DFT results

| compound | space group | theory | result |
|---|---|---|---|
| RaGa(BO3)F2 | P63/m | r2SCAN meta-GGA | n(O 2p) per atom summed over filled states 5.0; band center ε_2p − E_VBM of occupied O states -2.09 eV; n(F 2p) per atom summed over filled states 5.7; band center ε_2p − E_VBM of occupied F states -2.38 eV |
| Ni3GeS | Pmc21 | r2SCAN meta-GGA | n(Ni 3d) per atom summed over filled states 8.8; occupied Ni 3d band centre relative to EF -2.35 eV; n(Ge 4s) per atom summed over filled states 1.5; occupied Ge 4s band centre relative to EF -9.72 eV; n(Ge 4p) per atom summed over filled states 3.0; occupied Ge 4p band centre relative to EF -4.28 eV |
| Ag5In2Mg | I4/mmm, no. 139 | r2SCAN meta-GGA | n(Ag 4d) per atom summed over filled states 9.8; occupied Ag 4d band centre relative to EF -5.26 eV; n(In 5s) per atom summed over filled states 1.4; occupied In 5s band centre relative to EF -5.97 eV; n(In 5p) per atom summed over filled states 2.7; occupied In 5p band centre relative to EF -3.28 eV |
| CGe3Sm5 | P63/mcm, no. 193 | r2SCAN meta-GGA | n(Sm 5d) per atom summed over filled states 2.0; n(Ge 4s) per atom summed over filled states 1.4; occupied Ge 4s band centre relative to EF -7.77 eV; n(Ge 4p) per atom summed over filled states 3.1; occupied Ge 4p band centre relative to EF -1.52 eV; n(C 2p) per atom summed over filled states 3.2 |
| Cu12NiPd3 | P4/mmm, no. 123 | r2SCAN meta-GGA | n(Ni 3d) per atom summed over filled states 9.0; occupied Ni 3d band centre relative to EF -1.21 eV; n(Pd 4d) per atom summed over filled states 9.5; occupied Pd 4d band centre relative to EF -3.01 eV; n(Cu 3d) per atom summed over filled states 9.8; occupied Cu 3d band centre relative to EF -2.60 eV |
| Al8Ga2Pd | C2/m, no. 12 | r2SCAN meta-GGA | n(Pd 4d) per atom summed over filled states 9.3; occupied Pd 4d band centre relative to EF -4.25 eV; n(Ga 4s) per atom summed over filled states 1.1; occupied Ga 4s band centre relative to EF -5.72 eV; n(Ga 4p) per atom summed over filled states 2.1; occupied Ga 4p band centre relative to EF -4.52 eV |
| Zr2TiPd4As4 | Pm | r2SCAN meta-GGA | n(As 4s) per atom summed over filled states 1.6; occupied As 4s band centre relative to EF -12.01 eV; n(As 4p) per atom summed over filled states 3.7; occupied As 4p band centre relative to EF -4.07 eV |
| As4GeRh10 | R-3m, no. 166 | r2SCAN meta-GGA | n(As 4s) per atom summed over filled states 1.5; occupied As 4s band centre relative to EF -12.62 eV; n(As 4p) per atom summed over filled states 3.3; occupied As 4p band centre relative to EF -5.30 eV |